First-principles data

Hf₃CN₂ (Immm, orthorhombic) was studied in r²SCAN, where its colour CIELAB (L*) equals 86, its colour CIELAB (a*) equals -1, its colour CIELAB (b*) equals 52 and its colour CIELAB (C*) equals 52.